Within r²SCAN+U, the (0001) face of Ba₃MnSn₂O₉ [#164] (terminated by half a plane of Mn, with BaO₃ beneath) is found to have an energy of occupied surface states above the valence band maximum of 0.74 eV and an isotropic part of the surface stress tensor (positive for tension) of -2.5 N/m.
Ca4GeAs [P4/mmm] was studied in r2SCAN meta-GGA, where its main component Vzz of the EFG tensor at Ca equals -0.99 ×10²¹ V/m², its EFG asymmetry parameter η at the Ca site equals 0.75, its absolute value of the nuclear quadrupole coupling constant of calcium equals 0.974 MHz, its maximum calcium nuclear quadrupole resonance (NQR) frequency equals 0.196 MHz, its main component Vzz of the EFG tensor at Ge equals 1.03 ×10²¹ V/m² and its EFG asymmetry parameter η at the Ge site equals 0.00.
Within r2SCAN meta-GGA, C substituting for As adjacent to C substituting for As in CuAu-type InGaAs₂ (modeled as an ordered alloy) is found to have an E_bind for (C_As-C_As)[2−] formed from C_As[−] + C_As[−] (energy cost of separating the pair) of -0.31 eV.
Sc3Mg2Cu [P4/mmm] was studied in r2SCAN meta-GGA, where its formation energy per atom equals -0.1 eV atom⁻¹.
Within r2SCAN meta-GGA, ScGaF₆ [#225] is found to have a cell volume per atom of 15 Å^3/atom.
The (101̄0) face of Ti₂Co₃Ga [#164] (TiCo₂Ga-terminated, with Ti₂Co₂ beneath) was studied in r2SCAN meta-GGA, where its vacuum work function equals 4.2 eV.
Within r²SCAN with hybrid band edges, an a-Si₀.₉Ta₀.₁O₁.₂₅N₀.₅₃/4H-SiC stack (remark: a learned potential made the glass) is found to have a valence band discontinuity (hole barrier) of 1.155 eV.
The (101̄0) face of Mg₃RhAl₃Si₂ [#189] (slab thickness = 17.4 Å) was studied in DFT (PBEsol), where its vacuum work function equals 3.9 eV.
Si substituting for Ga in cuspidine-type Pr₄Ga₂O₉ (4e site, x = 0.28, y = 0.69, z = 0.87, in the growth limit that most favours the defect) was studied in r²SCAN with HSE06 band edges, where its formation energy at the VBM for charge state +1 equals -3.54 eV.
A neutral Hf-on-La antisite in LaHfP2 [R-3m] (28-atom cell) was studied in DFT (PBEsol), where its DOS within ~0.4 eV of EF equals 0.376 states/eV per atom.
Within HSE06 hybrid DFT, Na substituting for Zn adjacent to Mg substituting for Zn in wurtzite ZnO (remark: a level of Na_Zn may be missing) is found to have an E_bind for (Mg_Zn-Na_Zn)[−] formed from Mg_Zn[0] + Na_Zn[−] (energy cost of separating the pair) of -0.01 eV.
Within r²SCAN+rVV10, Co2Se [Cmcm] is found to have a bare intraband plasma frequency ħω_p of 3.80 eV, a minimum unscreened ħω_p over polarizations of 2.21 eV, an energy of the lowest-lying plasmon of 18.64 eV, a LSPR quality factor −ε′/ε″ (λ = 633 nm) of 0.12, a solar-weighted absorptance of an optically thick sample of 45 % and a visible light transmittance of a 10 nm film of 25 %.
Within HSE06 hybrid DFT, Ba₆Re₂N₆O [#148] (biaxially strained by -0.8% in the (0001) plane) is found to have a DOS within ~0.4 eV of EF of 0.365 states/eV per atom and a maximum local spin moment of 0.096 μB.
Within r2SCAN meta-GGA, O3-NaRhO2 [R-3m] (at 600 K) is found to have a third- to second-order force ratio F3/F2 in percent at classical thermal displacements of 22, a percentage of the inverse lifetime of heat-carrying phonons due to four-phonon collisions of 22 and an off-diagonal contribution to lattice thermal conductivity in percent of 2.
LaNiP₂ [#119] was studied in r2SCAN meta-GGA (remark: metallic, and in good metals electrons carry most of the heat), where its B/G ratio equals 1.59, its longitudinal wave velocity equals 5.96 km/s, its transverse sound velocity equals 3.48 km/s, its vm equals 3.86 km/s, its θ_Debye equals 435 K and its minimum phonon thermal conductivity equals 1.0 W/(m K).
CaInF₅ [#71] was studied in r2SCAN meta-GGA, where its In 5s orbital occupancy per atom equals 0.4, its centroid of the occupied In 5s PDOS (E_VBM = 0) equals -4.08 eV, its In 5p orbital occupancy per atom equals 0.5, its centroid of the occupied In 5p PDOS (E_VBM = 0) equals -2.20 eV, its F 2p orbital occupancy per atom equals 5.7 and its centroid of the occupied F 2p PDOS (E_VBM = 0) equals -1.10 eV.
Within r2SCAN meta-GGA, the (210) face of rock-salt MgSe [#225] (terminated by half a plane of MgSe, with MgSe beneath) is found to have an isotropic part of the surface stress tensor (positive for tension) of 0.9 N/m.
Pm-3n V3Sn(110) on F-43m BeS(110) was studied in r²SCAN+rVV10, where its minimum distance across the interface d_min equals 2.26 Å and its interfacial dipole equals -0.357 eV.
HPbSeCl [#12] (biaxially strained by +3% in the (001) plane) was studied in rVV10, where its lowest zone-centre optic mode frequency (negative when imaginary) equals 28.38 cm-1.
BaTl₂ [#194] was studied in r2SCAN meta-GGA, where its critical temperature Tc (Coulomb pseudopotential μ* = 0.10) equals 0.00 K and its critical temperature Tc (Coulomb pseudopotential μ* = 0.16) equals 0.00 K.
HfTaZn₂ [#123] was studied in DFT (PBEsol), where its bulk modulus B0 equals 144 GPa.
Mg₂C₃ [#12] was studied in rev-vdW-DF2, where its cell volume per atom equals 11 Å^3/atom.
BaMg2 [Fd-3m] was studied in r2SCAN meta-GGA, where its bare intraband plasma frequency ħω_p equals 3.44 eV, its energy of the lowest-lying plasmon equals 8.80 eV, its LSPR quality factor −ε′/ε″ (λ = 633 nm) equals 1.2, its solar-weighted absorptance of an optically thick sample equals 32 %, its visible light transmittance of a 10 nm film equals 46 % and its mean imaginary part of the interband dielectric function from 800 to 2500 nm equals 40.
Ba₃Sr₂In₃ [#71] was studied in r2SCAN meta-GGA, where its product of resistivity and electron mean free path along the least favourable axis equals 164 ×10⁻¹⁶ Ω m².
Pt substituting for Pd (site 3 of 3) in Pd₅Sn [#12] (substituted fraction x = 1/30) was studied in HSE06 hybrid DFT, where its ΔE_sub equals 0.2 eV.
Within r2SCAN meta-GGA, Sr₂CaGeO [#123] is found to have an absorption cross section per particle volume (C_abs/V) for a small sphere immersed in water, 400 to 700 nm of 12 μm²/μm³ and an absorption cross section per particle volume (C_abs/V) for a small sphere immersed in water, 700 to 1350 nm of 4.3 μm²/μm³.
C₁₂H₁₀Cl₂NNaO₅ [#2] was studied in r²SCAN+rVV10, where its H 1s orbital occupancy per atom equals 0.5, its centroid of the occupied H 1s PDOS (E_VBM = 0) equals -6.72 eV, its Cl 3p orbital occupancy per atom equals 5.1 and its centroid of the occupied Cl 3p PDOS (E_VBM = 0) equals -3.91 eV.
Within r²SCAN+D4, InGa₃Te₂Se₂ [#160] (biaxially strained by -1% in the (0001) plane) is found to have a cell volume per atom of 28 Å^3/atom.
Within PET-MAD-S 1.6 (machine-learned potential), MgLa₂Pt₂Al₃ [#8] is found to have a formation energy per atom of -1.0 eV atom⁻¹.
As₂₉Se₃₃Si₃₈ glass was studied in r²SCAN+rVV10 (remark: a learned potential made the glass; this method failed its lab check; its conductivities tend to be low), where its thermal conductivity at 100 K from Allen-Feldman theory equals 0.147 W/(m K), its thermal conductivity at 150 K from Allen-Feldman theory equals 0.162 W/(m K), its thermal conductivity at 200 K from Allen-Feldman theory equals 0.171 W/(m K), its thermal conductivity at 250 K from Allen-Feldman theory equals 0.175 W/(m K), its thermal conductivity at 400 K from Allen-Feldman theory equals 0.181 W/(m K) and its thermal conductivity at 500 K from Allen-Feldman theory equals 0.183 W/(m K).
Cs2MgTe2 [Ibam] was studied in r2SCAN meta-GGA, where its cell volume per atom equals 46 Å^3/atom.
LiTb₂FeO₆ [#148] was studied in r²SCAN+U, where its average volume of lithium atoms by Bader partitioning equals 2.6 Å3, its average volume of terbium atoms by Bader partitioning equals 13.4 Å3, its average volume of iron atoms by Bader partitioning equals 5.9 Å3 and its average volume of oxygen atoms by Bader partitioning equals 11.4 Å3.